Crystal	Symmetry	System	Functional	Remark	Result
BaCaHgSb2	Cmc21	-	hybrid DFT (HSE06)	-	theoretical least direct gap 0.34 eV
Sr3TeSe2	P-3m1, #164	p-type carriers	r²SCAN + SOC	-	Seebeck coefficient at 900 K (doping 1e+18 per cm³) 607 μV/K; Seebeck coefficient at 900 K (doping 1e+19 per cm³) 410 μV/K; Seebeck coefficient at 900 K (doping 1e+20 per cm³) 223 μV/K; Seebeck coefficient at 900 K (doping 1e+21 per cm³) 91 μV/K
MgGaAlO4	Imma, #74	-	DFT (r2SCAN)	-	quadrupole coupling size (Ga) 7.76 MHz; highest NQR line (Ga) 4.00 MHz; field gradient Vzz (Al) -1.54 ×10²¹ V/m²; field gradient's asymmetry (Al) 0.18; quadrupole coupling size (Al) 5.47 MHz; highest NQR line (Al) 1.63 MHz
CaMgPb	Pnma, #62	-	DFT (r2SCAN)	-	plasma frequency 0.44 eV; rms Fermi velocity 2.40 ×10⁵ m/s; resistivity times mean free path 686 ×10⁻¹⁶ Ω m²; lowest plasma frequency 0.36 eV; highest plasma frequency 0.50 eV; resistivity times mean free path along best axis 610 ×10⁻¹⁶ Ω m²
Eu4OBr6	P63mc, #186	-	r²SCAN+rVV10	-	site moments (O) -0.08 μB
BaLa2CdO5	I4/mcm, #140	-	DFT (r2SCAN)	-	electron mass (in the ab plane) 0.74 m_e; electron mass (along c) 2.2 m_e
La2Ir3PtSi4	P-4m2, #115	-	DFT (r2SCAN)	-	absorption of a small sphere in water (400 to 700 nm) 19 μm²/μm³; absorption of a small sphere in water (700 to 1350 nm) 5.4 μm²/μm³
CoNi5	P-6m2, #187	-	DFT (r2SCAN)	-	resistivity times mean free path along worst axis 8.93 ×10⁻¹⁶ Ω m²; spin polarisation of current 42 %
Ca3Ni8Ga	R3m	-	DFT (r2SCAN)	-	shear modulus 40.1 GPa; Young's modulus 108 GPa; Poisson ratio 0.34; density 6.43 g/cm³; hydrostatic bulk modulus 113 GPa; universal anisotropy index 0.17
Bi2Sb2S3	R-3m, #166	T/K = 300	r²SCAN+rVV10	-	cubic forces at classical thermal displacements percent of harmonic 20; four phonon percent of heat carrying phonons scattering 14; tunnelling percent of conductivity 8
CuTaO3	C2/m	(110) surface	DFT (r2SCAN)	-	surface ionization energy 5.03 eV
Sr4O(SeO3)Se2	Pm, #6	F(O) defect, Wyckoff position 1b at (0.67, 0.5, 0.33), most favourable chemical potential limit for the defect	r²SCAN with HSE06 band edges	further charges may be stable	formation energy with Fermi level in mid gap 0.71 eV